DFT (r2SCAN) run on Pd3SbTe (Pmc21) finished: optical absorption per unit volume of a small spherical particle in water between 400 and 700 nm = 24 μm²/μm³, optical absorption per unit volume of a small spherical particle in water between 700 and 1350 nm = 5.3 μm²/μm³
DFT (r2SCAN) run on Y2Pt3ZnGe4 (P-4m2) finished: optical absorption per unit volume of a small spherical particle in water between 400 and 700 nm = 17 μm²/μm³, optical absorption per unit volume of a small spherical particle in water between 700 and 1350 nm = 7.8 μm²/μm³